Calculated properties

1. Ti4Co2Al5Ga (space group I4/mmm): DFT-r2SCAN unit cell volume 345.3 Å³, number of atoms in the cell 24, volume per atom 14.39 Å³
2. ScRu2BP (space group Cmcm): HISS volume of the unit cell 275.8 Å³, number of formula units Z 4
3. MgCd3Ir4Rh4Al4 (space group P-43m): DFT-r2SCAN volume of the unit cell (16 atoms) 235.2 Å³, volume per atom 14.70 Å³
4. LiNbPtZn (space group F-43m): LC-ωPBE unit cell volume (16 atoms) 223.5 Å³
5. WMoO6 (space group P4cc): SevenNet-l3i5 (machine-learned potential) unit cell volume 230.0 Å³, number of formula units Z 2
6. La3CuSiSe7 (space group P63): r²SCAN+rVV10 conventional cell volume 606.2 Å³, number of formula units Z 2
7. LaTiSbO6 (space group P2/m): DFT-r2SCAN volume of the conventional unit cell 492.5 Å³, number of formula units Z 4
8. NbTaSi (space group Ima2): DFT-PBEsol volume of the conventional unit cell 190.8 Å³, number of formula units Z 4
9. CsKS2 (space group Imm2): r²SCAN+D3(BJ) unit-cell volume 301.9 Å³, number of formula units Z 2, volume per atom 37.74 Å³
10. Ba3In2Sn2Br2 (space group P63/mmc): r²SCAN+rVV10 unit cell volume 632.5 Å³, number of formula units Z 2
11. MgHgGeS4 (space group I-4): r²SCAN+rVV10 volume of the conventional unit cell 320.2 Å³, number of formula units Z 2, volume per atom 22.87 Å³
12. VNi (space group P4/nmm): PET-OMat-S (machine-learned potential) unit cell volume (4 atoms) 48.16 Å³, volume per atom 12.04 Å³
13. ZrAuGa (space group P63/mmc): DFT-r2SCAN volume of the unit cell (6 atoms) 109.0 Å³
14. B2 PdAl (space group Pm-3m): PET-OMAD-S (machine-learned potential) volume of the unit cell 28.15 Å³, number of formula units Z 1
15. AgZnVO4 (space group I-4): SevenNet-0 (machine-learned potential) volume of the unit cell (Z = 2) 225.0 Å³
16. Sc2SeS (space group R3m): DFT (LDA) cell volume (hexagonal axes) 216.2 Å³, number of formula units Z 3
17. Ti3WCN (space group Imm2): DFT-PBEsol volume of the conventional unit cell (Z = 2) 150.2 Å³
18. TiIrO3 (space group R-3m): DFT-r2SCAN (remark: doubtful: it relaxed to a cell whose proportions differ from the given one's by over 8%) unit cell volume (hexagonal axes, 15 atoms) 173.9 Å³
19. Pd4Ga3Sn (space group P21): DFT-PBEsol unit cell volume 247.4 Å³, number of atoms in the cell 16, volume per atom 15.46 Å³
20. TiMo2S4Se2 (space group P-3m1): r²SCAN+rVV10 cell volume 172.4 Å³, number of formula units Z 1
21. Mn3Pt4In (space group I4/mmm): MACE-MPA-0 (machine-learned potential) (remark: not the ground state) unit-cell volume (Z = 2) 250.8 Å³
22. PbPdF6 (space group R-3): DFT-PBE volume of the unit cell (hexagonal axes) 426.5 Å³, number of formula units Z 3, volume per atom 17.77 Å³
23. CaCo2Si2 (space group I4/mmm): PET-OMat-S (machine-learned potential) volume of the unit cell 150.4 Å³, number of formula units Z 2, volume per atom 15.04 Å³
24. B11 TiAu (space group P4/nmm): TM unit-cell volume 66.41 Å³, number of atoms in the cell 4, volume per atom 16.60 Å³
25. Ti4CN (space group I-4m2): N12 unit cell volume 150.4 Å³, number of formula units Z 2, volume per atom 12.53 Å³
26. NaGaIn2I6 (space group R-3): DFT-PBEsol cell volume (hexagonal axes, 30 atoms) 1125 Å³
27. perovskite potassium nickel trifluoride: HSE06+D3 cell volume 63.70 Å³, number of atoms in the cell 5, volume per atom 12.74 Å³
28. lithium tantalate (space group Amm2): DFT-PBE unit cell volume (Z = 2) 125.8 Å³
29. monoclinic wolframite scandium niobate: DFT-r2SCAN volume of the conventional unit cell 139.7 Å³, number of atoms in the cell 12, volume per atom 11.64 Å³
30. zinc-blende cadmium(II) oxide: DFT-PBEsol unit-cell volume (Z = 4) 130.6 Å³
31. Cd3ZnS3Te (space group R3m): DFT-PBEsol volume of the conventional unit cell (hexagonal axes) 610.1 Å³, number of formula units Z 3, volume per atom 25.42 Å³
32. Zr2PtNiGe2 (space group P-4m2): DFT-PBEsol cell volume 107.2 Å³, number of formula units Z 1